When Li2SO4·H2O (P21) is calculated with revPBE+D3, the conventional cell volume is 199.4 Å³ and the number of formula units Z is 2.
We ran r²SCAN on NaMoIn2F6 (I4/mmm) and found that its conventional cell volume is 316.2 Å³ and its number of atoms in the cell is 20.
We ran r²SCAN on InPd6Ge (P4/mmm, no. 123) and found that its conventional cell volume is 123.1 Å³ and its number of formula units Z is 1.
When Co2HgBa3O6 (C2, no. 5) is calculated with r2SCAN+U, the conventional cell volume is 424.1 Å³ and the number of atoms in the cell is 24.
We ran GGA-PBE on Ti2Si (Fm-3m, no. 225) and found that its conventional cell volume (12 atoms) is 212.6 Å³.
We ran GGA-PBEsol on Sn6S5 (C2/m, no. 12) and found that its conventional cell volume is 517.6 Å³ and its number of atoms in the cell is 22.
When AlAg2Cu2Ti (Amm2, no. 38) is calculated with r²SCAN, the conventional cell volume (12 atoms) is 175.4 Å³ and the volume per atom is 14.62 Å³.
When VTaN (P4/nmm, no. 129) is calculated with GGA-PBEsol, the conventional cell volume is 68.24 Å³, the number of formula units Z is 2 and the volume per atom is 11.37 Å³.
When Bi2MgLa (P4/nmm, no. 129) is calculated with r2SCAN+rVV10, the conventional cell volume is 238.2 Å³ and the number of atoms in the cell is 8.
We ran r2SCAN+rVV10 on VAl2Te4 (Cmmm, no. 65) and found that its conventional cell volume is 401.4 Å³, its number of atoms in the cell is 14 and its volume per atom is 28.67 Å³.
We ran r²SCAN on Re5V3B4 (Amm2, no. 38) and found that its conventional cell volume is 265.9 Å³, its number of formula units Z is 2 and its volume per atom is 11.08 Å³.
We ran r2SCAN+rVV10 on Mo2SeTe3 (P3m1, no. 156) and found that its conventional cell volume (6 atoms) is 146.5 Å³.
We ran GGA-PBE on Ti2NbCo2Al3 (Pmm2) and found that its conventional cell volume is 117.2 Å³ and its number of formula units Z is 1.
We ran PET-OMat-S (machine-learned potential) on ZnNi2V (P4/mmm, no. 123) and found that its conventional cell volume is 47.86 Å³ and its number of formula units Z is 1.
When BiCsS2 (R3m, no. 160) is calculated with r²SCAN, the conventional cell volume (hexagonal axes) is 369.5 Å³ and the number of formula units Z is 3.
When Ti2ZrWN4 (Pmm2, no. 25) is calculated with r²SCAN, the conventional cell volume is 81.88 Å³, the number of formula units Z is 1 and the volume per atom is 10.23 Å³.
When PbNbO3F (P21/c) is calculated with r2SCAN+rVV10, the conventional cell volume (24 atoms) is 334.8 Å³.
When Zn8SeTe7 (Pmm2, no. 25) is calculated with LDA, the conventional cell volume (16 atoms) is 435.4 Å³.
We ran r²SCAN on Bi2OsZr6 (P-62m, no. 189) and found that its conventional cell volume is 204.3 Å³ and its number of formula units Z is 1.
We ran HSE on HfZr3CN3 (P4/mmm, no. 123) and found that its conventional cell volume (Z = 1) is 96.24 Å³ and its volume per atom is 12.03 Å³.
When LiI (Fm-3m) is calculated with r2SCAN+rVV10, the conventional cell volume is 213.2 Å³ and the number of formula units Z is 4.
We ran r²SCAN on SrAuIn2 (Cmcm) and found that its conventional cell volume is 408.2 Å³, its number of formula units Z is 4 and its volume per atom is 25.51 Å³.
When Y2CF2 (P-3m1, no. 164) is calculated with LDA, the conventional cell volume (5 atoms) is 69.80 Å³.
We ran r2SCAN+rVV10 on Hf2LaF11 (Ibam, no. 72) and found that its conventional cell volume is 863.5 Å³, its number of formula units Z is 4 and its volume per atom is 15.42 Å³.